Q: What does rVV10 give for InPbAsI2 (P-6m2)?
A: The volume of the conventional unit cell (5 atoms) is 211.3 Å³ and the volume per atom is 42.26 Å³.

Q: What does GGA-PBEsol give for Ta3VO10 (tantalum vanadium oxide) (P4mm)?
A: The unit cell volume is 251.0 Å³ and the number of atoms in the cell is 14.